crystal  method  remark  result
cubic SrHg(100) grown on hexagonal ZnS(10-10) [4H polytype]  r2SCAN+rVV10  this method failed a lab check: work of separation  separation work 1.36 J m⁻²
Fm-3m Xe(100) on Pn-3m Cu2O(111), fit 3  r2SCAN+rVV10  -  separation work 0.244 J m⁻²; minimum interfacial distance 2.68 Å; dipole potential step across the interface -0.929 eV
I-42d CuGaSe2(110) on P-4m2 AlGaAs2(112) [zincblende (110)], fit 2  r2SCAN+rVV10  -  separation work 1.44 J m⁻²; minimum distance across the interface 2.34 Å; potential energy step across the interfacial dipole layer 0.06 eV
bilayer MoTe2  r2SCAN+rVV10  this method failed a lab check: work of separation  interfacial work of separation 0.359 J m⁻²
body-centered cubic W(110) grown on tetragonal Mo2B(001)  r2SCAN+rVV10  -  separation work 6.31 J m⁻²; minimum interfacial distance 2.20 Å; Φ(film) − Φ(substrate) 0.01 eV
Mn5Si3-type Ti5Si3(0001) grown on rhombohedral Bi3Se4(0001)  r2SCAN+rVV10  -  separation work 2.71 J m⁻²; minimum interfacial distance 2.44 Å; Φ(film) − Φ(substrate) -1.76 eV
tetragonal Ta4N5(001) grown on hexagonal MnTe(11-20)  r2SCAN+rVV10  this method failed a lab check: work of separation  separation work 0.98 J m⁻²
face-centered cubic Pd(111) grown on face-centered cubic Pt(111)  r2SCAN+rVV10  -  separation work 4.13 J m⁻²; minimum interfacial distance 2.74 Å; Φ(film) − Φ(substrate) -0.562 eV
I4/mmm Bi2O2Se(103) on Amm2 BaTiO3(010)  r2SCAN+rVV10  -  separation work 1.15 J m⁻²; minimum interfacial distance 1.85 Å; dipole potential step across the interface 0.17 eV
Rh(001)–HfO2(210) (polar orthorhombic hafnia type) interface  r2SCAN+rVV10  this method failed a lab check: a work of adhesion's change between two substrates  ideal work of separation (W_sep) 1.78 J m⁻²; min(W_sep, 2γ_metal) 1.78 J m⁻²; contact angle 115 °
P-4m2 Ga2AsP(100) [zincblende (110)] on Fd-3m Si(110)  r2SCAN+rVV10  -  separation work 2.80 J m⁻²; minimum distance across the interface 2.28 Å; potential energy step across the interfacial dipole layer -0.19 eV
Fm-3m Cu(100) on Fd-3m Ca2Nb2O7(110)  r2SCAN+rVV10  this method failed a lab check: work of separation  separation work 0.642 J m⁻²
MgCu2-type ZrW2(110) grown on cubic GaP(110)  r2SCAN+rVV10  this method failed a lab check: work of separation  separation work 3.68 J m⁻²
orthorhombic AlInN2(100) [wurtzite (11-20)] grown on tetragonal InGaAs2(112) [zincblende (110)]  r2SCAN+rVV10  -  separation work 1.25 J m⁻²; minimum interfacial distance 1.93 Å; dipole potential step across the interface -0.485 eV
tetragonal MoO2(001) grown on rhombohedral Sb2TeSe2(0001)  r2SCAN+rVV10  this method failed a lab check: work of separation  separation work 0.64 J m⁻²
monoclinic Zn3Mo2O9(001) grown on rhombohedral InSe(0001)  r2SCAN+rVV10  -  separation work 0.322 J m⁻²; minimum interfacial distance 2.86 Å; dipole potential step across the interface 0.530 eV